According to DFT (r2SCAN), CsCd$_2$ (I4/mmm, tetragonal) has a ρ of 4.96 g cm⁻³, an atomization energy per atom of 0.98 eV per atom and a density of states at the Fermi level of 0.188 per eV per atom.

According to vdW-DF3-opt2, LiW$_2$N$_4$H$_3$ (P3m1, trigonal) has a ρ of 7.64 g cm⁻³ and an energy relative to the most stable decomposition products of 7 meV/atom.

According to DFT (PBE), Sc3Pt5 (P63/mmc) has a ρ of 13.48 g cm⁻³, an energy relative to the most stable decomposition products of 360 meV/atom, an atomization energy per atom of 5.79 eV per atom and a density of states at the Fermi level of 0.65 per eV per atom.

According to r²SCAN+rVV10, Ta$_2$Mo$_2$O$_{11}$ (R-3m, rhombohedral) has a ρ of 5.30 g cm⁻³, an energy relative to the most stable decomposition products of 14 meV/atom and an atomization energy per atom of 6.56 eV per atom.

At the r²SCAN+rVV10 level, Hf$_2$ZrN$_4$ (Cmcm, orthorhombic) shows a ρ of 10.05 g cm⁻³, an energy relative to the most stable decomposition products of -9 meV/atom and an atomization energy per atom of 7.44 eV per atom.

According to r²SCAN+U, potassium vanadium trifluoride (P6$_3$/mmc, hexagonal) has a ρ of 3.32 g cm⁻³.

At the r²SCAN+rVV10 level, Rb2ScInCl6 (Fm-3m) shows a ρ of 2.84 g cm⁻³, an energy relative to the most stable decomposition products of 72 meV/atom and an atomization energy per atom of 3.76 eV per atom.

According to PBE+U, chromium(II) orthosilicate (P-1, triclinic) has a ρ of 3.82 g cm⁻³.